| Formula | Space group | System | lab value | Method | Result |
|---|---|---|---|---|---|
| YFeSi | P4/nmm | (100) surface, 8.0 Å film | - | PBEsol+DMFT | Sommerfeld coefficient γ 21.867 mJ/(mol K²) |
| cubic NiP2 | Pa-3 | - | density 4.7 g/cm³ (pyrite) | r2SCAN | energy above the ground-state hull 10 meV/atom; E<sub>coh</sub> 4.23 eV atom⁻¹; total DOS at the Fermi energy 0.06 per eV per atom; Sommerfeld parameter γ from the bare DOS at E<sub>F</sub> 0.42 mJ/(mol K²); density 4.98 g/cm^3 |
| gadolinium aluminate perovskite (GdAlO3) | Pnma, orthorhombic | - | - | r2SCAN | C<sub>V</sub> at 50 K 12.0 J/(mol K); C<sub>V</sub> at 100 K 31.5 J/(mol K); C<sub>V</sub> at 200 K 69.0 J/(mol K); C<sub>V</sub> at 298 K 91.5 J/(mol K); C<sub>V</sub> at 600 K 114.5 J/(mol K); C<sub>V</sub> at 1000 K 121.0 J/(mol K) |
| Zr<sub>5</sub>Si<sub>3</sub>N | P6<sub>3</sub>/mcm, hexagonal | - | - | a learned potential, quasi-harmonic to first order, at constant pressure, without any electrons' part, on a structure that the potential relaxed and DFT didn't | constant-pressure heat capacity at 300 K from a machine-learning potential 198.0 J/(mol K) |
| La<sub>4</sub>ZnSe<sub>2</sub>S | P2/m, monoclinic | - | - | r2SCAN+rVV10 | energy above the ground-state hull 53 meV/atom; E<sub>coh</sub> 5.17 eV atom⁻¹; total DOS at the Fermi energy 0.48 per eV per atom; Sommerfeld parameter γ from the bare DOS at E<sub>F</sub> 9.12 mJ/(mol K²); density 6.03 g/cm^3 |
| TiPd4Zn5 | P4/mmm | - | - | r2SCAN | energy above the ground-state hull 34 meV/atom; E<sub>coh</sub> 3.35 eV atom⁻¹; total DOS at the Fermi energy 0.39 per eV per atom; Sommerfeld parameter γ from the bare DOS at E<sub>F</sub> 9.1 mJ/(mol K²); density 9.33 g/cm^3 |
| FeNb3S6 | P6322 | - | density 4.98 g/cm³ (edgarite) | r2SCAN | energy above the ground-state hull 0.0 meV/atom; E<sub>coh</sub> 5.37 eV atom⁻¹; total DOS at the Fermi energy 0.48 per eV per atom; Sommerfeld parameter γ from the bare DOS at E<sub>F</sub> 11.4 mJ/(mol K²); density 4.90 g/cm^3 |
| CaFeC | P4/nmm, tetragonal | - | - | r2SCAN+rVV10 | energy above the ground-state hull 167 meV/atom; E<sub>coh</sub> 4.95 eV atom⁻¹; total DOS at the Fermi energy 0.36 per eV per atom; Sommerfeld parameter γ from the bare DOS at E<sub>F</sub> 2.58 mJ/(mol K²); density 3.73 g/cm^3 |